Computed values

crystal, space group, functional, density of states at the Fermi energy [per eV per atom]
Sc3NiPd2Ga3, P-62m, r2SCAN meta-GGA, 0.87
orthorhombic WFe14Si, #65, r2SCAN meta-GGA, 0.58
orthorhombic La2Rh2Pd, #71, r2SCAN meta-GGA, 0.34
tetragonal Nb4BBi2, #87, r2SCAN meta-GGA, 0.31
orthorhombic Y2Pd2In, #71, r2SCAN meta-GGA, 0.58
cubic V4SiTe8, #216, r²SCAN+rVV10, 0.91
rhombohedral Y2Ni3Ge, #166, r2SCAN meta-GGA, 0.55
tetragonal MoPd4, #87, r2SCAN meta-GGA, 0.89